According to r²SCAN, Ti6N (#162) has an ε1 at 633 nm of 3.6 and an imaginary part of the dielectric constant at a wavelength of 633 nm of 25.